Ta2CrMn (Fm-3m) by r²SCAN => g(EF) 0.58 per eV per atom
Ti8MnPd3 (P4/mmm) by r²SCAN => g(EF) 0.81 per eV per atom
CaMg2Zn2Ga2 (R-3m) by r²SCAN => g(EF) 0.23 per eV per atom
Hf3Mn4P4 (Immm) by r²SCAN => g(EF) 0.55 per eV per atom
BaMg3Ir (Pm-3m) by r²SCAN => g(EF) 0.55 per eV per atom
CaAu2Zn2In (P-3m1) by r²SCAN => g(EF) 0.32 per eV per atom
DyCuIn (P-62m) by r²SCAN => g(EF) 0.36 per eV per atom
CaNb2Ru3 (P4/mmm) by r²SCAN => g(EF) 0.32 per eV per atom
Ni12Al3Si (P4/mmm) by r²SCAN => g(EF) 0.60 per eV per atom
CeNiAsO (P4/nmm) by r²SCAN => g(EF) 0.90 per eV per atom
MgTi2In4 (I4/mmm) by r²SCAN => g(EF) 0.35 per eV per atom
VMoRhPt (Pmmm) by r²SCAN => g(EF) 0.52 per eV per atom
Ti2IrGa (Cmmm) by r²SCAN => g(EF) 0.64 per eV per atom
ScZrSi (P4/nmm) by r²SCAN => g(EF) 0.64 per eV per atom
Sr2IrB10 (Pbam) by r²SCAN => g(EF) 0.19 per eV per atom
Ba2Au3InAl4 (P-4m2) by r²SCAN => g(EF) 0.48 per eV per atom
LuU4O4S5 (I4/mmm) by r²SCAN => g(EF) 0.32 per eV per atom
Ce2IrIn8 (P4/mmm) by r²SCAN => g(EF) 0.47 per eV per atom
cubic Laves phase PuNi2 (Fd-3m) by r²SCAN => g(EF) 0.51 per eV per atom
ordered Sr0.5Ca0.5YIn2 (R-3m) by r²SCAN => g(EF) 0.50 per eV per atom
Ta2Mo9 (C2/m) by r²SCAN => g(EF) 0.47 per eV per atom
Ag5Au6In (Immm) by r²SCAN => g(EF) 0.28 per eV per atom
YMg9Pd3 (C2/m) by r²SCAN => g(EF) 0.47 per eV per atom
AuGe2 (Pnnm) by r²SCAN => g(EF) 0.26 per eV per atom
Zr3FeRu2 (P4/mmm) by r²SCAN => g(EF) 0.32 per eV per atom
FeNiAu2 (P4mm) by r²SCAN => g(EF) 0.44 per eV per atom
Y2PdPt (P4/mmm) by r²SCAN => g(EF) 0.54 per eV per atom
Sc4SeS2 (R-3m) by r²SCAN => g(EF) 0.46 per eV per atom
Sc2ZrRh (P4/mmm) by r²SCAN => g(EF) 0.85 per eV per atom
CuHg3S4 (Pmn21) by r²SCAN => g(EF) 0.44 per eV per atom
Zr2Te2Se (P-3m1) by r2SCAN+rVV10 => g(EF) 0.33 per eV per atom
ScRh2Zn (P4/mmm) by r²SCAN => g(EF) 0.35 per eV per atom